Computed values

formula, space group, method, remark, result
A15 Nb3Pt, Pm-3n, PBE, -, unit cell volume 139.7 Å³; number of atoms in the cell 8
rock-salt quicklime, Fm-3m, HSE06, -, unit cell volume 111.3 Å³; number of atoms in the cell 8
CrBa2S2Br2, I4/mmm, r2SCAN+rVV10, -, unit cell volume (14 atoms) 392.0 Å³; volume per atom 28.00 Å³
GdOs2, P63/mmc, r2SCAN, -, unit cell volume (12 atoms) 217.1 Å³
manganese(II) selenide (MnSe), R-3m, PBE, -, "unit cell volume (hexagonal axes, 6 atoms) 118.0 Å³"
Bi2RbCsS4, C2, PET-MAD-S 1.6 (machine-learned potential), -, unit cell volume (16 atoms) 579.0 Å³
ZnPtSr2, Amm2, MS-B86bl, -, unit cell volume 236.0 Å³; number of atoms in the cell 8
NbCuK2S4, Fddd, r2SCAN+D4, -, unit cell volume (Z = 8) 1661 Å³
Y3GaO6, Cmc21, r2SCAN, -, unit cell volume (40 atoms) 530.4 Å³
C15 ZrFe2, Fd-3m, r2SCAN, -, unit cell volume 356.5 Å³; number of atoms in the cell 24
VRbHSe, P4/mmm, r2SCAN+rVV10, -, unit cell volume 169.5 Å³; number of atoms in the cell 8; volume per atom 21.19 Å³
Ca2Sn2AsP, P4mm, PET-OMAD-S (machine-learned potential), -, unit cell volume 154.0 Å³; number of formula units Z 1
ZnMg4O5, R-3m, SevenNet-0 (machine-learned potential), -, "unit cell volume (hexagonal axes, 30 atoms) 292.6 Å³"
HfOs2Si, Fm-3m, r2SCAN, -, unit cell volume 237.3 Å³; number of formula units Z 4; volume per atom 14.83 Å³
CrHfC2, P4/mmm, r2SCAN, not the ground state, unit cell volume (4 atoms) 43.81 Å³
LiPSe2, Cc, PET-OMAD-S (machine-learned potential), -, unit cell volume (Z = 4) 319.9 Å³; volume per atom 19.99 Å³